First-principles data

a calculation of the electrons' pair interaction (RPA screening on LDA's bands) gives yttrium scandium selenide (YScSe2) in R-3m a screened Coulomb parameter N(EF)⟨W⟩_FS of 0.29.